{"compound": "KPdPu2S4", "space_group": "Cmcm", "method": "DFT (r2SCAN)", "magnetisation [T]": 0.55, "spin polarisation at Fermi level [%]": 85}